According to DFT-r2SCAN, TmRe in Pm$\bar{3}$m (remark: 4f moments left out) has a net magnetic moment of 1.21 μB per formula unit. According to DFT-r2SCAN, CoIr$_{3}$ in P4/mmm has a net moment of 0.00 μB/formula unit. At the DFT-HSE06 level, RuFeRhGa in F-43m shows a magnetic moment of 4.26 μB/formula unit. At the r2SCAN+U level, tetragonal Ba2YCu3O6 in P4/mmm shows a magnetic moment of 0.00 μB/formula unit. At the DFT-r2SCAN level, NaSrNiGa in Cmcm shows a total spin moment per formula unit of 0.00 μB. According to r2SCANh, NiO in R-3m has a total magnetic moment per formula unit of 0.00 μB. According to DFT-r2SCAN, Fe3C in P6322 has a net moment of 6.98 μB/formula unit. At the DFT-PBE level, TaMnGa$_{2}$ in Cmmm (remark: another spin order may be lower) shows a magnetic moment per formula unit of 2.61 μB. According to r2SCAN+U, AgCrO4 in P-1 has a magnetic moment per formula unit of 0.00 μB. According to DFT-PBEsol, MgSc$_{3}$Co$_{2}$ in P4/mmm has a total spin moment of 0.91 μB per formula unit. At the DFT (LDA) level, LaCrGe3 in P63/mmc (remark: other calculations of this phase find no net moment) shows a magnetic moment of 1.18 μB/formula unit. According to DFT-r2SCAN, Sr$_{2}$AlSbO$_{6}$ in I4/m has a net moment of 0.00 μB/formula unit. According to DFT-r2SCAN, Mn$_{3}$Fe$_{3}$Si$_{2}$ in R3m (remark: the magnetic order is undecided) has a magnetic moment per formula unit of 0.00 μB. At the DFT-r2SCAN level, Ca4Fe6O13 in Fmm2 shows a magnetic moment of 0.00 μB per formula unit. According to DFT-r2SCAN, Fe4Ge2Ho in No. 136 (remark: 4f moments left out) has a magnetic moment per formula unit of 9.84 μB. At the r2SCAN+rVV10 level, AlTaWO$_{6}$ in Cmmm shows a magnetic moment of 0.00 μB/formula unit.